First-principles data

When the inner-shell 2p3/2 electrons of Al atoms in AlTi2C in R3m is calculated with DFT-HSE06, the binding energy from the Fermi level is 72.16 eV. When the inner-shell 2p electrons of Co atoms in Co2C in Pnnm (reference: CoTe2, in space group 164) is calculated with DFT-r2SCAN, the binding energy from the Fermi level is 778.22 eV, the binding energy shift is 0.16 eV, the initial state part of the shift is 0.50 eV and the screening part of the shift is -0.34 eV. We ran DFT-r2SCAN on the Hg 4f core level of Hg4TeSe2S in I-42m (reference: mercury, in space group 166) and found that its binding energy from the Fermi level is 99.52 eV, its binding energy shift is -0.38 eV, its initial state part of the shift is -0.71 eV and its screening part of the shift is 0.32 eV. We ran DFT-HSE06 on the Sc 2p3/2 core level of ScGe2 in Cmcm and found that its binding energy from the Fermi level is 398.24 eV. When the C 1s core level of Zr2Al4C5 in R-3m (reference: graphite, in space group 194) is calculated with DFT-r2SCAN, the binding energy from the Fermi level is 281.13 eV, the binding energy shift is -3.27 eV, the initial state part of the shift is -2.20 eV and the screening part of the shift is -1.07 eV. We ran DFT-r2SCAN on the Ag 3d core level of beta′-AgZn in Pm-3m (reference: silver, in space group 225) and found that its binding energy from the Fermi level is 368.95 eV, its binding energy shift is 0.65 eV, its initial state part of the shift is 0.72 eV and its screening part of the shift is -0.07 eV.